Calculated properties

According to r²SCAN+rVV10 and r²SCAN, Mg₃ZnTe₄ (space group P4̄3m) has a largest longitudinal component of the piezoelectric stress tensor in any direction of 0.12 C m⁻², a highest longitudinal piezoelectric charge constant d of 2.9 pC/N, a largest shear piezoelectric strain coefficient of 4.9 pC/N, an unsigned hydrostatic piezo coefficient dh of 0.0 pC/N, a maximum longitudinal g coefficient of 40.1 mV m/N and a highest electromechanical coupling constant K² (thickness mode) of 0.3 %.
According to r²SCAN, MgPtO₃ (space group R3c) has a largest longitudinal component of the piezoelectric stress tensor in any direction of 0.51 C m⁻², a highest longitudinal piezoelectric charge constant d of 2.8 pC/N, a largest shear piezoelectric strain coefficient of 4.4 pC/N, an unsigned hydrostatic piezo coefficient dh of 0.5 pC/N, a maximum longitudinal g coefficient of 25.0 mV m/N and a highest electromechanical coupling constant K² (thickness mode) of 0.7 %.
According to r²SCAN, HgZnS₂ (space group P4̄m2) has a largest longitudinal component of the piezoelectric stress tensor in any direction of 0.61 C m⁻², a highest longitudinal piezoelectric charge constant d of 10.0 pC/N, a largest shear piezoelectric strain coefficient of 21.7 pC/N, an unsigned hydrostatic piezo coefficient dh of 0.0 pC/N, a maximum longitudinal g coefficient of 68.3 mV m/N and a highest electromechanical coupling constant K² (thickness mode) of 2.4 %.
According to r²SCAN+rVV10 and r²SCAN, GeSiAsP (space group P3m1) has a largest longitudinal component of the piezoelectric stress tensor in any direction of 0.15 C m⁻², a highest longitudinal piezoelectric charge constant d of 2.6 pC/N, a largest shear piezoelectric strain coefficient of 5.1 pC/N, an unsigned hydrostatic piezo coefficient dh of 0.9 pC/N, a maximum longitudinal g coefficient of 28.2 mV m/N and a highest electromechanical coupling constant K² (thickness mode) of 0.1 %.
According to r²SCAN, Cu₆NbVSe₈ (space group P4̄2m) has a largest longitudinal component of the piezoelectric stress tensor in any direction of 0.14 C m⁻², a highest longitudinal piezoelectric charge constant d of 3.4 pC/N, a largest shear piezoelectric strain coefficient of 6.0 pC/N, an unsigned hydrostatic piezo coefficient dh of 0.0 pC/N, a maximum longitudinal g coefficient of 50.0 mV m/N and a highest electromechanical coupling constant K² (thickness mode) of 0.4 %.
At the r²SCAN level, Cu₂SiSe₂S (space group Cmc2₁) shows a largest longitudinal component of the piezoelectric stress tensor in any direction of 0.31 C m⁻², a highest longitudinal piezoelectric charge constant d of 2.0 pC/N, a largest shear piezoelectric strain coefficient of 3.5 pC/N, an unsigned hydrostatic piezo coefficient dh of 2.0 pC/N, a maximum longitudinal g coefficient of 18.5 mV m/N and a highest electromechanical coupling constant K² (thickness mode) of 0.6 %.
At the r²SCAN+rVV10 and r²SCAN level, AlPS₄ (space group P4̄2c) shows a largest longitudinal component of the piezoelectric stress tensor in any direction of 0.01 C m⁻², a highest longitudinal piezoelectric charge constant d of 2.2 pC/N, an unsigned hydrostatic piezo coefficient dh of 0.0 pC/N, a maximum longitudinal g coefficient of 44.6 mV m/N, a highest electromechanical coupling constant K² (thickness mode) of 0.0 % and a maximum thickness-shear electromechanical coupling coefficient k² of 0.1 %.
According to r²SCAN+rVV10 and r²SCAN, MoO2Cl2·H2O (space group Pmn21) has a largest longitudinal component of the piezoelectric stress tensor in any direction of 0.46 C m⁻², a highest longitudinal piezoelectric charge constant d of 15.6 pC/N, a largest shear piezoelectric strain coefficient of 21.4 pC/N, an unsigned hydrostatic piezo coefficient dh of 8.1 pC/N, a maximum longitudinal g coefficient of 360 mV m/N and a highest electromechanical coupling constant K² (thickness mode) of 14.3 %.